HfPtSSe3 [Pm, no. 6] by r2SCAN+D3(BJ) -> average Hf-site bond length (6 nearest neighbors) 2.639 Å